Computed values

Crystal	Symmetry	Case	Method	Remark	Result
Ba8SrB6N12	Pm-3m	hole carriers	r2SCAN with spin–orbit coupling	-	thermoelectric power at 900 K and a carrier density of 1e+18 cm⁻³ 793 μV K⁻¹; thermoelectric power at 900 K and a carrier density of 1e+19 cm⁻³ 595 μV K⁻¹; thermoelectric power at 900 K and a carrier density of 1e+20 cm⁻³ 397 μV K⁻¹; thermoelectric power at 900 K and a carrier density of 1e+21 cm⁻³ 205 μV K⁻¹
SrLaAgSe2S	Cmcm	electrons	HSE06 with spin–orbit coupling	-	thermoelectric power at 900 K and a carrier density of 1e+18 cm⁻³ -606 μV K⁻¹; thermoelectric power at 900 K and a carrier density of 1e+19 cm⁻³ -409 μV K⁻¹; thermoelectric power at 900 K and a carrier density of 1e+20 cm⁻³ -220 μV K⁻¹; thermoelectric power at 900 K and a carrier density of 1e+21 cm⁻³ -74 μV K⁻¹
chalcopyrite BeGeAs2	-	hole carriers	r2SCAN with spin–orbit coupling	The undoped crystal's own electrons and holes change the coefficient by 10 μV/K or more up to 10¹⁸ per cm³ at 900 K, and the second set's often at heavier doping and lower temperature too. Those values hang on the gap, and on giving electrons and holes the same relaxation time. r2SCAN usually makes a gap too narrow. HSE06 gives these bands a gap of 1.19 eV	thermoelectric power at 900 K and a carrier density of 1e+18 cm⁻³ 491 μV K⁻¹; thermoelectric power at 900 K and a carrier density of 1e+19 cm⁻³ 415 μV K⁻¹; thermoelectric power at 900 K and a carrier density of 1e+20 cm⁻³ 232 μV K⁻¹; thermoelectric power at 900 K and a carrier density of 1e+21 cm⁻³ 95 μV K⁻¹
Bi2O2(TeO3)	Aem2	free carriers (electrons)	HSE06 with spin–orbit coupling	-	thermoelectric power at 900 K and a carrier density of 1e+18 cm⁻³ -606 μV K⁻¹; thermoelectric power at 900 K and a carrier density of 1e+19 cm⁻³ -408 μV K⁻¹; thermoelectric power at 900 K and a carrier density of 1e+20 cm⁻³ -211 μV K⁻¹; thermoelectric power at 900 K and a carrier density of 1e+21 cm⁻³ -29 μV K⁻¹
ZnGaAsS	R3m	hole carriers	HSE06 with spin–orbit coupling	-	thermoelectric power at 900 K and a carrier density of 1e+18 cm⁻³ 591 μV K⁻¹; thermoelectric power at 900 K and a carrier density of 1e+19 cm⁻³ 396 μV K⁻¹; thermoelectric power at 900 K and a carrier density of 1e+20 cm⁻³ 220 μV K⁻¹; thermoelectric power at 900 K and a carrier density of 1e+21 cm⁻³ 89 μV K⁻¹
gallium fluoride	Cmcm	hole carriers	HSE06 with spin–orbit coupling	The holes are so heavy that they may hop rather than move in bands, which the calculation assumes	thermoelectric power at 900 K and a carrier density of 1e+18 cm⁻³ 900 μV K⁻¹; thermoelectric power at 900 K and a carrier density of 1e+19 cm⁻³ 702 μV K⁻¹; thermoelectric power at 900 K and a carrier density of 1e+20 cm⁻³ 504 μV K⁻¹; thermoelectric power at 900 K and a carrier density of 1e+21 cm⁻³ 308 μV K⁻¹
Bi6SeO12	R-3	hole carriers	r2SCAN with spin–orbit coupling	-	thermoelectric power at 900 K and a carrier density of 1e+18 cm⁻³ 784 μV K⁻¹; thermoelectric power at 900 K and a carrier density of 1e+19 cm⁻³ 586 μV K⁻¹; thermoelectric power at 900 K and a carrier density of 1e+20 cm⁻³ 388 μV K⁻¹; thermoelectric power at 900 K and a carrier density of 1e+21 cm⁻³ 192 μV K⁻¹
CuAsS2	Pnma	free carriers (electrons)	HSE06 with spin–orbit coupling	-	thermoelectric power at 900 K and a carrier density of 1e+18 cm⁻³ -649 μV K⁻¹; thermoelectric power at 900 K and a carrier density of 1e+19 cm⁻³ -483 μV K⁻¹; thermoelectric power at 900 K and a carrier density of 1e+20 cm⁻³ -284 μV K⁻¹; thermoelectric power at 900 K and a carrier density of 1e+21 cm⁻³ -79 μV K⁻¹
CuGaSeS	Cc	free carriers (electrons)	r2SCAN with spin–orbit coupling	-	thermoelectric power at 900 K and a carrier density of 1e+18 cm⁻³ -386 μV K⁻¹; thermoelectric power at 900 K and a carrier density of 1e+19 cm⁻³ -205 μV K⁻¹; thermoelectric power at 900 K and a carrier density of 1e+20 cm⁻³ -80 μV K⁻¹
Sr3Ag2Sc2O5S2	I4/mmm	electrons	r2SCAN with spin–orbit coupling	-	thermoelectric power at 900 K and a carrier density of 1e+18 cm⁻³ -560 μV K⁻¹; thermoelectric power at 900 K and a carrier density of 1e+19 cm⁻³ -362 μV K⁻¹; thermoelectric power at 900 K and a carrier density of 1e+20 cm⁻³ -174 μV K⁻¹
collinsite (Ca2Mg(PO4)2·2H2O)	-	hole carriers	HSE06 with spin–orbit coupling	-	thermoelectric power at 900 K and a carrier density of 1e+18 cm⁻³ 809 μV K⁻¹; thermoelectric power at 900 K and a carrier density of 1e+19 cm⁻³ 611 μV K⁻¹; thermoelectric power at 900 K and a carrier density of 1e+20 cm⁻³ 413 μV K⁻¹; thermoelectric power at 900 K and a carrier density of 1e+21 cm⁻³ 222 μV K⁻¹
cation-ordered rock-salt lithium orthoniobate	-	free carriers (electrons)	r2SCAN with spin–orbit coupling	-	thermoelectric power at 900 K and a carrier density of 1e+18 cm⁻³ -760 μV K⁻¹; thermoelectric power at 900 K and a carrier density of 1e+19 cm⁻³ -562 μV K⁻¹; thermoelectric power at 900 K and a carrier density of 1e+20 cm⁻³ -364 μV K⁻¹; thermoelectric power at 900 K and a carrier density of 1e+21 cm⁻³ -168 μV K⁻¹